Computed values

PBEsol+SOC gives InPb (P4/mmm) (on the lattice of InSn) an electronic DOS in a window of about ±0.2 eV centered on the Fermi energy of 0.473 states/eV per atom and an average electron speed at the Fermi level of 10.72 10⁵ m/s. r²SCAN gives Pt2TaAl (P4/mmm) an avg. Bader charge (Pt) of -1.70 e, an avg. Bader charge (Ta) of 1.21 e and an avg. Bader charge (Al) of 2.18 e. LDA gives paramelaconite (Cu$_{4}$O$_{3}$) a theoretical energy band gap of 0.00 eV. As measured, Cu4O3 (paramelaconite, I41/amd) has an optical gap of 1.75 eV (298 K, approximate, sputtered film, direct allowed transition assumed, Tauc plot). HSE06 predicts that a Li monovacancy in LiTlNd$_{2}$Mo$_{4}$O$_{16}$ (C2/c) (remark: further charges may be stable; 4f levels left out) has a (0/1-) acceptor level above the valence band of 0.61 eV and a (0/1-) acceptor level below the conduction band of 3.20 eV. r2SCAN+U gives MnSnTeO$_{6}$ (P$\bar{3}$1c) an electric field gradient V$_{zz}$ at Te of 4.15 ×10²¹ V/m², a η$_{Q}$(Te) of 0.00, an electric field gradient V$_{zz}$ at O of -10.9 ×10²¹ V/m², a η$_{Q}$(O) of 0.85, an O quadrupolar coupling magnitude of 6.77 MHz and a highest nuclear quadrupole resonance frequency of oxygen of 1.84 MHz. r2SCAN+rVV10 gives Sr$_{7}$LaBi$_{6}$Br$_{2}$ (Fm$\bar{3}$m) a reflectance difference between polarizations at 555 nm of 0 points. HSE06 gives Li2Mn2OF6 (P-1) a theoretical minimum direct band gap of 3.57 eV. r²SCAN gives SrMg2Al (Cmcm) a PDOS(E$_{F}$) of strontium 4d orbitals per eV per atom of Sr of 0.72 and a PDOS(E$_{F}$) of aluminum 3p orbitals per eV per atom of Al of 0.74. r²SCAN gives TiCu$_{3}$ (Pmmn) a CIELAB lightness of 76, a redness (a*) of 2, a b* value of 5 and a CIELAB chroma of 5. r2SCAN+U predicts that LiMn(CO$_{3}$)$_{2}$ (P$\bar{1}$) has a Mn quadrupolar coupling magnitude of 33.5 MHz, a highest nuclear quadrupole resonance frequency of manganese of 10.0 MHz, an electric field gradient V$_{zz}$ at C of 2.88 ×10²¹ V/m² and a η$_{Q}$(C) of 0.31. r²SCAN predicts that NaLaCr2O8 (I-4m2) has an E$_{f}$ of -2.41 eV atom⁻¹. HSE06 predicts that TiV$_{3}$C$_{2}$N$_{2}$ (I4/mmm) (remark: doubtful: it includes the strain energy of another functional's geometry) has an E$_{f}$ of -0.96 eV atom⁻¹. GGA-PBEsol predicts that a Sr-on-Ca substitution in CaPd$_{4}$Bi$_{2}$ (P4$_{2}$/mnm) (1 out of 4) has a substitution energy of -0.12 eV. r2SCAN+SOC predicts that Y$_{4}$InS$_{2}$ (P2$_{1}$/m) has an electronic DOS in a window of about ±0.4 eV centered on the Fermi energy of 0.585 states/eV per atom. r²SCAN gives Ta$_{4}$Nb$_{2}$C$_{5}$ (C2/m) a stiffness coefficient c$_{11}$ of 492 GPa, a stiffness coefficient c$_{12}$ of 150 GPa, a stiffness coefficient c$_{13}$ of 162 GPa, a stiffness coefficient c$_{22}$ of 500 GPa, a stiffness coefficient c$_{23}$ of 174 GPa and a stiffness coefficient c$_{33}$ of 486 GPa. r²SCAN gives Rb$_{2}$PuTa$_{3}$O$_{12}$ (R$\bar{3}$m) a shortest Ta–O bond length of 1.95 Å, a shortest Pu–O bond length of 1.99 Å and a shortest Rb–O bond length of 3.14 Å. r2SCAN+rVV10 gives Sn$_{3}$TeSe$_{6}$ (P2$_{1}$/m) a shortest Te–Se bond length of 2.59 Å and a shortest Sn–Se bond length of 2.69 Å. r²SCAN predicts that HfCoPtZn (F$\bar{4}$3m) has an electronic density of states at the Fermi level N(E$_{F}$) of 0.28 per eV per atom. r2SCAN+U+rVV10 gives RbAgMn2Br6 (C2/c) a n(Br 4p) per atom summed over filled states of 5.6 and an occupied Br 4p band centre relative to the VBM of -1.85 eV. r²SCAN gives Cu$_{12}$MgAl$_{3}$S$_{15}$Cl (R3m) an E$_{f}$ of -0.64 eV atom⁻¹. HSE06 predicts that a H interstitial defect in SrO$_{2}$ (C2/c) has a (1+/0) donor level above the valence band of 1.01 eV, a (1+/0) donor level below the conduction band of 4.17 eV, a (0/1-) acceptor level above the valence band of 1.32 eV and a (0/1-) acceptor level below the conduction band of 3.86 eV. r²SCAN gives Ca$_{2}$HfO$_{4}$ (Pbam) a self-trapped electron level depth of 0.79 eV, an electron self-trapping energy of 0.07 eV and a self-trapping energy of a metal- or metalloid-centered electron polaron of 0.07 eV. GGA-PBEsol gives Mn3Ir5 (Cmmm) an electrical resistivity at 300 K of 16.0 μΩ cm. r2SCAN+U predicts that the (01-12) surface of CoSn(BO3)2 (R-3) (ending in half a plane of O over half a plane of B2O2, half a plane of O and CoSn) has a lowest empty surface level below the bottom of the conduction band of 0.10 eV and a direction-averaged surface stress (tensile positive) of 1.3 N/m. r²SCAN gives a neutral Ag monovacancy (site 2 of 2) in Sc$_{3}$PdAg$_{3}$O$_{8}$ (C2/m) (30-atom cell, chemical potentials of the pure elements) a formation energy E$_{f}$ of 1.63 eV. GGA-PBEsol predicts that ordered InP$_{0.25}$Sb$_{0.75}$ (R3m) (-2.25% [0001] uniaxial strain, lateral dimensions fixed) has an electronic DOS in a window of about ±0.2 eV centered on the Fermi energy of 0.055 states/eV per atom, a strain energy per atom of 4.617 meV atom⁻¹ and a stress along the uniaxial loading direction (positive for tension) of -2.038 GPa. HSE06 predicts that an As-on-N substitution neighboring a Li-on-Ga substitution in wurtzite GaN (P6$_{3}$mc) (remark: As_N–Li_Ga(+4) can rearrange into a lower defect; As_N–Li_Ga(+4) may not be converged; As_N–Li_Ga can rearrange into a lower defect; a lower state of As_N–Li_Ga(+4) may be missing) has a μ$_{spin}$(q = +4) of 0 Bohr magnetons. r²SCAN gives GdTc$_{2}$P$_{2}$ (I4/mmm) an electronic density of states at the Fermi level N(E$_{F}$) of 0.55 per eV per atom. HSE06 gives SrYO(BO3) (Pnma) a theoretical energy band gap of 5.90 eV. rev-vdW-DF2 gives ZrTiSe$_{2}$Te$_{2}$ (P3m1) an atomic volume of 26.0 Å³ per atom. r²SCAN gives Hf$_{2}$ZnAl$_{2}$ (C2/m) a CIELAB lightness of 76, a redness (a*) of -1, a b* value of 6 and a CIELAB chroma of 6. r²SCAN gives Hf$_{3}$Zr$_{2}$C$_{2}$ (P3m1) an RMS Fermi velocity v$_{F}$,rms of 3.23 10⁵ m/s, a plasma frequency along the a axis of 3.30 eV, a Drude plasma frequency for E ∥ b of 3.30 eV, an intraband plasma frequency for c-axis polarisation of 0.96 eV and a plasma frequency anisotropy ω$_{p}$,mid/ω$_{p}$,min of 3.5.